Task: estimate the r2SCAN meta-GGA result for the vacancy-N pair (V_{Ga}–N_{O}) in monoclinic Ga2O3 (remark: N_O–v_Ga(-4) may not be converged; N_O–v_Ga can rearrange into a lower defect).
Answer: transition level above valence band (-3/-4) 2.76 eV